First-principles data

[r2SCAN+rVV10] cesium monoantimonide (P21/c, #14): cell volume (Z = 8) = 734.9 Å³
[DFT-r2SCAN] strontium orthogermanate (I4/mmm, #139): cell volume = 181.6 Å³, number of formula units Z = 2
[SevenNet-l3i5 (machine-learned potential)] In2AsBi (I-42d, #122): cell volume = 553.3 Å³, number of atoms in the cell = 16
[DFT-PBEsol] VMnCoPd (Pmmm, #47) (remark: doubtful): cell volume = 48.47 Å³, number of atoms in the cell = 4, volume per atom = 12.12 Å³
[PET-MAD-S 1.6 (machine-learned potential)] In2GaSb2As (Imm2, #44): cell volume (Z = 2) = 366.7 Å³
[DFT-HSE06] Ba2ZnNAs (P21/m): cell volume (Z = 2) = 261.9 Å³
[DFT-PBEsol] Bh CoPt: cell volume (2 atoms) = 26.14 Å³
[DFT-r2SCAN] Ti3Ge (I-4, #82): cell volume (32 atoms) = 535.7 Å³, volume per atom = 16.74 Å³
[DFT-r2SCAN] Co4P4SeS3 (R3, #146): cell volume (hexagonal axes, 36 atoms) = 486.3 Å³
[Stillinger-Weber (force field)] Hg2Zn3S3Te2 (Cm, #8): cell volume = 498.9 Å³, number of formula units Z = 2
[PET-OMat-S (machine-learned potential)] PtIr3GeSi3 (Pm, #6): cell volume (8 atoms) = 120.9 Å³
[TM] HfCoNiSi3 (R3m, #160): cell volume (hexagonal axes, 18 atoms) = 256.1 Å³
[DFT-r2SCAN] Pm2O3 (P-3m1): cell volume = 75.00 Å³, number of atoms in the cell = 5
[DFT-PBEsol] In5AlAs3Sb3 (Amm2, #38): cell volume (Z = 2) = 586.3 Å³
[PET-MAD-S 1.6 (machine-learned potential)] Mg3ZrTi2Pd6 (Immm, #71): cell volume = 389.8 Å³, number of formula units Z = 2
[SCAN+rVV10] NaPrRuH6 (F-43m, #216): cell volume (Z = 4) = 363.6 Å³, volume per atom = 10.10 Å³
[r2SCAN+rVV10] Ca2As2Te (I4/mmm, #139): cell volume (10 atoms) = 253.0 Å³
[DFT-PBEsol] La3RuAl2O9 (Cmmm): cell volume (30 atoms) = 335.0 Å³
[LAK] TiOsTl2 (F-43m): cell volume (16 atoms) = 326.1 Å³
[SevenNet-l3i5 (machine-learned potential)] TiPt2Ni (I4/mmm): cell volume (8 atoms) = 114.1 Å³
[vdW-DF3-opt2] Pt2B (P63/mmc, #194): cell volume = 76.53 Å³, number of atoms in the cell = 6, volume per atom = 12.75 Å³
[DFT-r2SCAN] NbCrPt6 (P4/mmm, #123): cell volume (8 atoms) = 122.7 Å³
[Stillinger-Weber (force field)] Cd2Zn2Se3Te (Pm, #6): cell volume = 212.8 Å³, number of atoms in the cell = 8
[DFT-r2SCAN] MnCo3Pd2Ni2 (P-4m2, #115): cell volume = 98.29 Å³, number of atoms in the cell = 8
[DFT-r2SCAN] Ba5NiAu (C2/c): cell volume = 1360 Å³, number of formula units Z = 4, volume per atom = 48.56 Å³
[SOGGA] BeZnSe2 (P-4m2, #115): cell volume = 77.46 Å³, number of formula units Z = 1
[DFT-r2SCAN] rutile-type manganous fluoride: cell volume = 78.06 Å³, number of formula units Z = 2
[DFT-r2SCAN] K5HBr4 (R-3m, #166): cell volume (hexagonal axes, 30 atoms) = 1009 Å³
[rev-vdW-DF2] AsFeO2S (Pmm2, #25): cell volume (5 atoms) = 71.43 Å³
[optB88-vdW] YAu2Sn (Fm-3m, #225): cell volume = 353.6 Å³, number of atoms in the cell = 16
[DFT-r2SCAN] EuIr2P2 (I4/mmm, #139): cell volume (10 atoms) = 180.2 Å³, volume per atom = 18.02 Å³
[PBE+U] GdPd9Ga2 (I41/amd, #141): cell volume = 804.5 Å³, number of atoms in the cell = 48